PbLa2At2 in P-3m1, trigonal was studied in r²SCAN+rVV10, where its effective mass of holes in the a–b plane equals 1.0 m_e and its c-axis hole effective mass equals 10 m_e.
Within r²SCAN+rVV10, C18H15N3O in P21 is found to have a hole effective mass along the b axis of 6.8 m_e.
K3GaF6 in P21/c was studied in r2SCAN, where its hole effective mass along the b axis equals 30 m_e and its m* of holes at 15° from the c-axis equals 48 m_e.
BiPCl in C2/m, monoclinic was studied in r²SCAN+rVV10, where its hole eff. mass (2° from a) equals 0.31 m_e, its hole effective mass along the b axis equals 1.2 m_e and its mh* (2° from c*) equals 1.7 m_e.
CsFeS2O8 in P-3, trigonal was studied in r²SCAN+U, where its effective mass of holes in the a–b plane equals 12 m_e and its c-axis hole effective mass equals 6.4 m_e.
Within r²SCAN+rVV10, CeKGeSe4 in P21, monoclinic is found to have a hole effective mass along the b axis of 26 m_e.
zinc vanadium oxide (ZnV3O8) in Cm, monoclinic was studied in r²SCAN+U, where its hole effective mass along the b axis equals 2.3 m_e and its hole effective mass along the a axis equals 10 m_e.
thallium yttrium uranium selenide (Tl3YU2Se6) in C2/m, monoclinic was studied in r²SCAN+rVV10, where its hole effective mass along the b axis equals 9.7 m_e, its hole eff. mass (9° from bc-plane normal) equals 17 m_e and its m* of holes at 9° from the c-axis equals 23 m_e.
potassium magnesium aluminum antimonide (KMgAlSb2) in C2/m, monoclinic was studied in r²SCAN+rVV10, where its hole effective mass along the b axis equals 0.23 m_e, its hole eff. mass (4° from a) equals 5.8 m_e and its mh* (4° from c*) equals 6.5 m_e.
Within r2SCAN, Ti2Cu2La2Ra2O11 in P4/mmm, tetragonal is found to have an effective mass of holes in the a–b plane of 0.39 m_e.
Within r2SCAN, gadolinium yttrium oxide (Gd3Y13O24) in P1, triclinic is found to have an effective mass of holes at 13° to the ac-plane normal of 5.9 m_e, a hole mass mh at 5 degrees from [10−1] of 6.0 m_e and a hole mass mh at 13 degrees from [101] of 10 m_e.
cesium promethium thulium telluride (Cs3PmTm2Te6) in C2/m, monoclinic was studied in r²SCAN+rVV10, where its hole effective mass along the a axis equals 0.38 m_e, its hole effective mass along the b axis equals 0.38 m_e and its mh* (⊥ ab plane) equals 2.8 m_e.
Within r²SCAN+U, orthorhombic LaTiO3 in Pnma is found to have a hole effective mass along the b axis of 5.7 m_e, a c-axis hole effective mass of 8.0 m_e and a hole effective mass along the a axis of 9.2 m_e.
BaMoO4 in P21/m was studied in r2SCAN, where its hole effective mass along the a axis equals 1.5 m_e, its mh* (⊥ ab plane) equals 8.6 m_e and its hole effective mass along the b axis equals 31 m_e.
Cm(OH)2F in P21/m, monoclinic was studied in r2SCAN, where its c-axis hole effective mass equals 8.0 m_e and its hole effective mass along the b axis equals 8.7 m_e.
Within r²SCAN+rVV10, barium promethium protactinium sulfide (Ba2PmPaS6) in P21/c, monoclinic is found to have a hole eff. mass (14° from a) of 3.4 m_e, a hole effective mass along the b axis of 4.3 m_e and a mh* (14° from c*) of 4.4 m_e.